Within r2SCAN meta-GGA, La3Rh2In4 (P-6) is found to have a ⟨V_Bader⟩(La) of 23.2 Å^3, a ⟨V_Bader⟩(Rh) of 24.6 Å^3 and a ⟨V_Bader⟩(In) of 26.4 Å^3.

HfNb8 (C2/m) was studied in r2SCAN meta-GGA, where its ⟨V_Bader⟩(Hf) equals 17.1 Å^3 and its ⟨V_Bader⟩(Nb) equals 18.6 Å^3.

Within r²SCAN+rVV10, Ba6In2OF (Fm-3m) is found to have a ⟨V_Bader⟩(Ba) of 31.1 Å^3, a ⟨V_Bader⟩(In) of 58.0 Å^3, a ⟨V_Bader⟩(O) of 15.4 Å^3 and a ⟨V_Bader⟩(F) of 14.6 Å^3.

Within r2SCAN meta-GGA, Ti3Pd2Al2 (R-3m) is found to have a ⟨V_Bader⟩(Ti) of 12.2 Å^3, a ⟨V_Bader⟩(Pd) of 24.1 Å^3 and a ⟨V_Bader⟩(Al) of 12.8 Å^3.

Within r²SCAN+rVV10, GeNbTe6 (C2/m) is found to have a ⟨V_Bader⟩(Ge) of 18.5 Å^3, a ⟨V_Bader⟩(Nb) of 14.9 Å^3 and a ⟨V_Bader⟩(Te) of 33.4 Å^3.

CdRuF6 (R-3) was studied in r2SCAN meta-GGA, where its ⟨V_Bader⟩(Cd) equals 14.3 Å^3, its ⟨V_Bader⟩(Ru) equals 10.5 Å^3 and its ⟨V_Bader⟩(F) equals 14.5 Å^3.

CaNiNpO6 (C2/c) was studied in r²SCAN+U, where its ⟨V_Bader⟩(Ca) equals 12.2 Å^3, its ⟨V_Bader⟩(Ni) equals 7.7 Å^3, its ⟨V_Bader⟩(Np) equals 13.2 Å^3 and its ⟨V_Bader⟩(O) equals 14.2 Å^3.

potassium metastannate (K2SnO3) (Pnma) was studied in r2SCAN meta-GGA, where its ⟨V_Bader⟩(K) equals 19.7 Å^3, its ⟨V_Bader⟩(Sn) equals 12.4 Å^3 and its ⟨V_Bader⟩(O) equals 17.6 Å^3.

Mg6CuIn2 (P-62m) was studied in r2SCAN meta-GGA, where its ⟨V_Bader⟩(Mg) equals 8.2 Å^3, its ⟨V_Bader⟩(Cu) equals 44.6 Å^3 and its ⟨V_Bader⟩(In) equals 47.5 Å^3.

Within r2SCAN meta-GGA, BaAu2 (P6/mmm) is found to have a ⟨V_Bader⟩(Ba) of 26.3 Å^3 and a ⟨V_Bader⟩(Au) of 29.4 Å^3.

Er2Au2Sn (P4_2/mnm) was studied in r2SCAN meta-GGA, where its ⟨V_Bader⟩(Er) equals 15.7 Å^3, its ⟨V_Bader⟩(Au) equals 26.3 Å^3 and its ⟨V_Bader⟩(Sn) equals 28.6 Å^3.

Within r2SCAN meta-GGA, CoPt12Ga3 (P4/mmm) is found to have a ⟨V_Bader⟩(Co) of 9.7 Å^3, a ⟨V_Bader⟩(Pt) of 16.4 Å^3 and a ⟨V_Bader⟩(Ga) of 10.2 Å^3.

Sr2Cu2Al (C2/c) was studied in r2SCAN meta-GGA, where its ⟨V_Bader⟩(Sr) equals 21.7 Å^3, its ⟨V_Bader⟩(Cu) equals 28.4 Å^3 and its ⟨V_Bader⟩(Al) equals 24.2 Å^3.

Within r2SCAN meta-GGA, RhRuS4 (P2_1/c) is found to have a ⟨V_Bader⟩(Rh) of 14.2 Å^3, a ⟨V_Bader⟩(Ru) of 13.7 Å^3 and a ⟨V_Bader⟩(S) of 15.9 Å^3.

HgInF (P4/nmm) was studied in r2SCAN meta-GGA, where its ⟨V_Bader⟩(Hg) equals 29.9 Å^3, its ⟨V_Bader⟩(In) equals 21.8 Å^3 and its ⟨V_Bader⟩(F) equals 13.4 Å^3.

Hf2Au3 (I4/mmm) was studied in r2SCAN meta-GGA, where its ⟨V_Bader⟩(Hf) equals 13.7 Å^3 and its ⟨V_Bader⟩(Au) equals 22.3 Å^3.

Within r2SCAN meta-GGA, Mg2PdAu5 (Pbam) is found to have a ⟨V_Bader⟩(Mg) of 5.5 Å^3, a ⟨V_Bader⟩(Pd) of 18.3 Å^3 and a ⟨V_Bader⟩(Au) of 21.0 Å^3.

Within r2SCAN meta-GGA, YBiIrO6 (P-31c) is found to have a ⟨V_Bader⟩(Y) of 12.5 Å^3, a ⟨V_Bader⟩(Bi) of 18.0 Å^3, a ⟨V_Bader⟩(Ir) of 10.8 Å^3 and a ⟨V_Bader⟩(O) of 14.0 Å^3.

Within r2SCAN meta-GGA, elemental manganese (Mn) (Cmcm) is found to have a ⟨V_Bader⟩(Mn) of 14.7 Å^3.

Within r2SCAN meta-GGA, Cu3TiTe2S2 (Cmm2) is found to have a ⟨V_Bader⟩(Cu) of 15.2 Å^3, a ⟨V_Bader⟩(Ti) of 10.1 Å^3, a ⟨V_Bader⟩(Te) of 36.3 Å^3 and a ⟨V_Bader⟩(S) of 26.9 Å^3.

Within r2SCAN meta-GGA, VRhSi (Pnma) is found to have a ⟨V_Bader⟩(V) of 10.5 Å^3, a ⟨V_Bader⟩(Rh) of 18.1 Å^3 and a ⟨V_Bader⟩(Si) of 12.7 Å^3.

NbMnSi (Pnma) was studied in r2SCAN meta-GGA, where its ⟨V_Bader⟩(Nb) equals 14.3 Å^3, its ⟨V_Bader⟩(Mn) equals 12.0 Å^3 and its ⟨V_Bader⟩(Si) equals 16.1 Å^3.

SnSb11 (P3m1) was studied in r²SCAN+rVV10, where its ⟨V_Bader⟩(Sn) equals 27.2 Å^3 and its ⟨V_Bader⟩(Sb) equals 30.7 Å^3.

Ti4Pd5 (P6_3/mcm) was studied in r2SCAN meta-GGA, where its ⟨V_Bader⟩(Ti) equals 10.5 Å^3 and its ⟨V_Bader⟩(Pd) equals 19.6 Å^3.

Within r2SCAN meta-GGA, Sc2Pd8Si (Immm) is found to have a ⟨V_Bader⟩(Sc) of 9.9 Å^3, a ⟨V_Bader⟩(Pd) of 18.0 Å^3 and a ⟨V_Bader⟩(Si) of 9.7 Å^3.

Within r²SCAN+U+rVV10, Fe2PtI8 (C2/m) is found to have a ⟨V_Bader⟩(Fe) of 14.3 Å^3, a ⟨V_Bader⟩(Pt) of 23.2 Å^3 and a ⟨V_Bader⟩(I) of 46.5 Å^3.

Within r2SCAN meta-GGA, Mn2Pt3Ga (C2/m) is found to have a ⟨V_Bader⟩(Mn) of 10.1 Å^3, a ⟨V_Bader⟩(Pt) of 18.9 Å^3 and a ⟨V_Bader⟩(Ga) of 11.2 Å^3.

Within r²SCAN+rVV10, ordered ScBr1.5Cl0.5 (C2/m) is found to have a ⟨V_Bader⟩(Sc) of 12.2 Å^3, a ⟨V_Bader⟩(Br) of 33.8 Å^3 and a ⟨V_Bader⟩(Cl) of 29.3 Å^3.

Within r²SCAN+rVV10, Ag(XeF2)2(PF6) (I4/mcm) is found to have a ⟨V_Bader⟩(Ag) of 17.9 Å^3, a ⟨V_Bader⟩(P) of 2.2 Å^3, a ⟨V_Bader⟩(Xe) of 29.7 Å^3 and a ⟨V_Bader⟩(F) of 13.4 Å^3.

Within r2SCAN meta-GGA, SrPtSbO6 (P312) is found to have a ⟨V_Bader⟩(Sr) of 17.8 Å^3, a ⟨V_Bader⟩(Pt) of 12.0 Å^3, a ⟨V_Bader⟩(Sb) of 9.3 Å^3 and a ⟨V_Bader⟩(O) of 15.1 Å^3.

Within r2SCAN meta-GGA, K2LiNbO4 (P2_1/c) is found to have a ⟨V_Bader⟩(K) of 19.4 Å^3, a ⟨V_Bader⟩(Li) of 3.2 Å^3, a ⟨V_Bader⟩(Nb) of 11.9 Å^3 and a ⟨V_Bader⟩(O) of 19.1 Å^3.

Ti3NbS6 (R-3) was studied in r2SCAN meta-GGA, where its ⟨V_Bader⟩(Ti) equals 9.2 Å^3, its ⟨V_Bader⟩(Nb) equals 13.5 Å^3 and its ⟨V_Bader⟩(S) equals 23.4 Å^3.